Calculated properties

W17InP2 (tungsten indium phosphide) [P4/mmm] was studied in DFT-r2SCAN, where its cell volume V (Z = 1) equals 333.0 Å³. Within PET-OMat-S (machine-learned potential), cadmium monoantimonide [Pmmm] (remark: doubtful: it relaxed to a cell whose proportions differ from the given one's by over 8%) is found to have a cell volume V of 54.22 Å³ and a number of atoms in the cell of 2. Within MACE-MPA-0 (machine-learned potential), AgAlSiSe4 [I-4] is found to have a cell volume V of 356.7 Å³ and a number of formula units Z of 2. Within DFT-PBEsol, BaPbTi2O6 (barium lead titanium oxide) [Fm-3m] is found to have a cell volume V (40 atoms) of 494.2 Å³. CdZn3S2Se2 [P3m1] was studied in DFT-PBE, where its cell volume V equals 185.8 Å³ and its number of atoms in the cell equals 8. the Ba-Cd-Ga-Al compound BaCdGa2Al [I-4m2] was studied in PET-MAD-S 1.6 (machine-learned potential), where its cell volume V equals 236.6 Å³ and its number of atoms in the cell equals 10. α-BiLi was studied in DFT-PBEsol, where its cell volume V equals 46.19 Å³, its number of atoms in the cell equals 2 and its volume per atom equals 23.09 Å³. Within SevenNet-l3i5 (machine-learned potential), monoclinic cerium orthoniobate is found to have a cell volume V (24 atoms) of 326.6 Å³. AgAlGe (silver aluminum germanide) [F-43m] was studied in DFT-r2SCAN, where its cell volume V equals 232.0 Å³ and its number of atoms in the cell equals 12. the Ta-Ni compound Ta7Ni [I4/mmm] was studied in DFT-r2SCAN, where its cell volume V (16 atoms) equals 274.7 Å³. the Rh-Ni-Pt compound Rh6NiPt [Cmmm] was studied in HSE03 (remark: doubtful), where its cell volume V (16 atoms) equals 218.2 Å³. Within DFT-r2SCAN, the Gd-Ni-Al compound Gd4Ni6Al23 [C2/m] is found to have a cell volume V (66 atoms) of 1076 Å³. MoSi2-type CuHf2 was studied in SevenNet-l3i5 (machine-learned potential), where its cell volume V (6 atoms) equals 112.3 Å³. Within DFT-r2SCAN, NiCuAl3Ge (nickel copper aluminum germanide) [R3m] is found to have a cell volume V (hexagonal axes, Z = 3) of 274.9 Å³. Within r2SCAN+rVV10, RbGa3F8 [P2/m] is found to have a cell volume V (12 atoms) of 230.5 Å³ and a volume per atom of 19.21 Å³. D019 Ni3Zr was studied in DFT-r2SCAN, where its cell volume V (8 atoms) equals 102.6 Å³.